DFT (r2SCAN) predicts that orthorhombic Hf2TiPd3 intermetallic [Cmmm] (remark: metallic, and in good metals electrons carry most of the heat) has a B/G ratio of 5.09, a longitudinal sound velocity of 4.04 km s⁻¹, a transverse speed of sound of 1.60 km s⁻¹, an average speed of sound of 1.81 km s⁻¹, a Debye temperature θD of 207 K and an amorphous limit of the lattice thermal conductivity of 0.60 W/(m·K).
DFT (r2SCAN) predicts that Mg4Ni [I4/m] (remark: metallic, and in good metals electrons carry most of the heat) has a B/G ratio of 1.60, a longitudinal sound velocity of 5.80 km s⁻¹, a transverse speed of sound of 3.39 km s⁻¹, an average speed of sound of 3.76 km s⁻¹, a Debye temperature θD of 422 K and an amorphous limit of the lattice thermal conductivity of 1.0 W/(m·K).
DFT (r2SCAN) gives SrCu2ZnGa [Imm2] (remark: metallic, and in good metals electrons carry most of the heat) a B/G ratio of 3.01, a longitudinal sound velocity of 3.95 km s⁻¹, a transverse speed of sound of 1.90 km s⁻¹, an average speed of sound of 2.13 km s⁻¹, a Debye temperature θD of 239 K and an amorphous limit of the lattice thermal conductivity of 0.61 W/(m·K).
DFT (r2SCAN) gives trigonal LaMgInGe2 (lanthanum magnesium indium germanide) [P3m1] a B/G ratio of 1.41, a longitudinal sound velocity of 4.65 km s⁻¹, a transverse speed of sound of 2.81 km s⁻¹, an average speed of sound of 3.11 km s⁻¹, a Debye temperature θD of 315 K and an amorphous limit of the lattice thermal conductivity of 0.66 W/(m·K).
DFT (r2SCAN) predicts that tetragonal WNi6Ag intermetallic [P4/mmm] (remark: metallic, and in good metals electrons carry most of the heat) has a B/G ratio of 2.29, a longitudinal sound velocity of 5.49 km s⁻¹, a transverse speed of sound of 2.89 km s⁻¹, an average speed of sound of 3.23 km s⁻¹, a Debye temperature θD of 422 K and an amorphous limit of the lattice thermal conductivity of 1.2 W/(m·K).
r2SCAN+U gives MgVF4 [Cmmm] a B/G ratio of 2.58, a longitudinal sound velocity of 6.69 km s⁻¹, a transverse speed of sound of 3.38 km s⁻¹, an average speed of sound of 3.79 km s⁻¹, a Debye temperature θD of 498 K and an amorphous limit of the lattice thermal conductivity of 1.5 W/(m·K).
DFT (r2SCAN) predicts that monoclinic Zr6P2S [C2/m] (remark: metallic, and in good metals electrons carry most of the heat) has a B/G ratio of 1.98, a longitudinal sound velocity of 6.01 km s⁻¹, a transverse speed of sound of 3.30 km s⁻¹, an average speed of sound of 3.68 km s⁻¹, a Debye temperature θD of 407 K and an amorphous limit of the lattice thermal conductivity of 0.97 W/(m·K).
DFT (r2SCAN) predicts that cubic TiVRu2 intermetallic [Fm-3m] (remark: metallic, and in good metals electrons carry most of the heat) has a B/G ratio of 2.27, a longitudinal sound velocity of 6.51 km s⁻¹, a transverse speed of sound of 3.43 km s⁻¹, an average speed of sound of 3.83 km s⁻¹, a Debye temperature θD of 475 K and an amorphous limit of the lattice thermal conductivity of 1.3 W/(m·K).